formula; theory; remark; refractive index at 633 nm
amorphous In64Zn21Ga9Sn6 oxide; r2SCAN with HSE06's shift; a learned potential made the glass; 2.113
amorphous 74.2ZnO·18.3MgO·7.5In2O3; r2SCAN with HSE06's shift; a learned potential made the glass; 2.031
a-Si21C51H28 (density 2.037 g/cm³); r2SCAN with HSE06's shift; "a learned potential made the glass; this method failed a lab check: refractive index"; 2.809
a-Si64N36 (density 2.362 g/cm³); r2SCAN with HSE06's shift; "a learned potential made the glass; this method failed a lab check: refractive index"; 3.153
a-Si74C15N11 (density 2.215 g/cm³); r2SCAN with HSE06's shift; "a learned potential made the glass; this method failed a lab check: refractive index"; 3.657
amorphous 48ZnO·17In2O3·26.9SiO2·8.2SnO2; r2SCAN with HSE06's shift; a learned potential made the glass; 1.902
amorphous B40H40C20 at 1.297 g/cm³; r2SCAN with HSE06's shift; "a learned potential made the glass; this method failed a lab check: refractive index"; 1.963
amorphous 71.8ZnO·25.6MgO·2.6In2O3; r2SCAN with HSE06's shift; a learned potential made the glass; 1.984
a-Si46N37H17 (density 2.351 g/cm³); r2SCAN with HSE06's shift; "a learned potential made the glass; this method failed a lab check: refractive index"; 2.574
amorphous 54.1SnO2·35.4ZnO·10.5In2O3; r2SCAN with HSE06's shift; a learned potential made the glass; 2.077
amorphous Ga57Zn34In9 oxide; r2SCAN with HSE06's shift; a learned potential made the glass; 1.955